DFT results

- Ti3GaO (Cmcm): r2SCAN resistivity at 300 K of a square wire 8 nm wide in r2SCAN, with any correction for spin-orbit coupling 31.9 μΩ cm, Drude lifetime of the electrons at 300 K 8.4 fs, phonon-limited resistivity at 77 K by Ziman's formula in r2SCAN, with any correction for spin-orbit coupling 5.90 μΩ cm, plasma energy in r2SCAN 3.26 eV, rise of the phonon-limited resistivity with temperature at 300 K in r2SCAN, with any correction for spin-orbit coupling 0.396 % per K, ratio of the highest to the lowest resistivity by direction in r2SCAN, with any correction for spin-orbit coupling 5.35
- cobalt distannide (I4/mcm): r2SCAN rms displacement along one axis at 0 K (Co) 0.045 Å, rms displacement along one axis at 0 K (Sn) 0.036 Å
- Mg4HgS5 (R-3m): MACE-MPA-0 (machine-learned potential) (remark: without LO-TO splitting) top optical phonon 384 cm-1
- Li4RaSb2 (R-3m), -0.5% biaxial strain in the (0001) plane: PBEsol lowest optical phonon at the zone centre (negative if imaginary) 59.51 cm⁻¹
- Mn3NbO8 (Cc): r2SCAN+U bulk over shear modulus 2.03, longitudinal sound speed 6.66 km/s, transverse sound speed 3.63 km/s, mean sound speed 4.05 km/s, Debye temperature 540 K, minimum lattice thermal conductivity 1.6 W/(m K)
- Ti3CAsN (P-3m1), neutral N-on-As antisite, 48-atom cell: HISS density of states within about 0.4 eV of the Fermi level 0.270 states/eV per atom
- Zr4Co (I4/m): r2SCAN mean spins with what they induce (Co) 1.38 μB
- Ag2CdSnSe3S (Cm), Sn vacancy, in the growth that favours it most: r2SCAN+rVV10 with HSE06 band edges formation energy with Fermi level in mid gap 2.44 eV
- Cu10Al3 (P63/m): r2SCAN states at the Fermi level 0.31 per eV per atom
- AsSeI (P21/c): r2SCAN+rVV10 shifted to the HSE06 gap refractive index at 589 nm (at 5° from a) 3.01, refractive index at 589 nm (nearly perpendicular to the ab plane) 3.80, refractive index at 589 nm (along b) 4.13
- RbCN (Pmmn): HSE06 (remark: doubtful) mean electron mass 1.15 m_e
- Y2Sc2Ga2O (I4/mmm): r2SCAN+rVV10 net moment 0.00 μB/atom
- Ce2N2Se (P-3m1): DD-r2SCANH computed smallest direct gap 1.736 eV
- MnNi5 (010) surface (Cmmm), 2 Ni termination above MnNi: r2SCAN outer atoms move out from slab middle (Ni) -0.05 Å
- Ti3Zn2N (P4132): r2SCAN energy of formation -0.84 eV/atom
- Sr7Y6SeF30 (R-3): r2SCAN energy of formation -4.31 eV/atom
- PtP2O6 (Pmna), S on O's site, site 8i at 0.11 0.26 0.83: r2SCAN with HSE06 band edges zero phonon line (electron capture at charge +1) 3.88 eV, relaxation energy (electron capture at charge +1) 0.53 eV, mean phonon energy (electron capture at charge +1) 99 meV, lower bound on the Huang Rhys factor (electron capture at charge +1) 5.4, classical barrier to nonradiative capture (electron capture at charge +1) 5.28 eV, emission peak if radiative (electron capture at charge +1) 3.35 eV
- TiP2S6 (Fdd2): r2SCAN (remark: signs depend on the cell's orientation) second-harmonic coefficient (d33) 47.5 pm/V, second-harmonic coefficient (d32) -41.5 pm/V, second-harmonic coefficient (d31) -6.68 pm/V
- LiCuGa2Se3S (P1): HSE06 mean distance from S to its 4 nearest neighbours 2.335 Å
- RbBiO3 (Pn-3): r2SCAN net moment 0.00 μB/atom
- ordered Hf0.5Zr0.5O2 (Pc), (H_i + Sc_Hf) complex, modeled as an ordered alloy: HSE06 net spin moment (charge +1) 1 μB, net spin moment (charge 0) 0 μB, net spin moment (charge -2) 0 μB
- Hf4PdZn (Cmmm): r2SCAN elastic constant (C11) 186 GPa, elastic constant (C12) 107 GPa, elastic constant (C13) 96.5 GPa, elastic constant (C22) 174 GPa, elastic constant (C23) 110 GPa, elastic constant (C33) 186 GPa
- SrCuSbOSe2 (P21/m), Dy_Sr center: HSE06 (remark: 4f levels left out) transition level above valence band (+1/-1) 1.27 eV, transition level below conduction band (+1/-1) 0.59 eV
- K5In4I9 (I4/mmm), H_i center: r2SCAN+rVV10, against HSE06's band edges defect's acceptor level, above the valence-band top 0.88 eV, defect's deepest level, from the nearer band edge 0.88 eV, formation energy of interstitial H⁺ at the valence-band top 1.50 eV
- AlPSeS3 (P1), temp. 300 K: r2SCAN lattice thermal conductivity 6.4 W/(m K), isotopically pure lattice thermal conductivity 6.5 W/(m K), lattice thermal conductivity in 100 nm grains 3.9 W/(m K), lattice thermal diffusivity 4.4 mm²/s, isochoric heat capacity 1.47 MJ/(m³ K), heat capacity weighted anharmonic linewidth percent of frequency 0.85
- Y2TeSe2 (Immm), temp. 300 K: r2SCAN+rVV10 frequency below which heat is carried (50%) 56 cm-1, frequency below which heat is carried (90%) 131 cm-1
- BiScRuO6 (P-31c): r2SCAN hydrostatic bulk modulus 116 GPa
- MgAg2GeSe4 (I-4): r2SCAN hole mass (harmonic mean over directions) 0.379 m_e
- Zr3MoN6 (Ia-3): r2SCAN density 6.05 g/cm³, energy above competing phases 88 meV/atom, cohesive energy 6.45 eV/atom
- BaSr2As2 (P-3m1): r2SCAN+rVV10 rms displacement along one axis at 298 K (Ba) 0.126 Å, rms displacement along one axis at 298 K (Sr) 0.122 Å, rms displacement along one axis at 298 K (As) 0.118 Å
- scheelite lutetium niobate, +1% biaxial strain parallel to (001), zero out-of-plane strain: r2SCAN lowest optical phonon at the zone centre (negative if imaginary) 108.7 cm⁻¹, mean electronic relative permittivity 4.548, long-wavelength refractive index (mean over directions) 2.133, birefringence (extraordinary less ordinary index) -0.085
- ordered Cd0.5Zn0.5P2 (100) surface (C2): r2SCAN surface energy 0.64 J/m2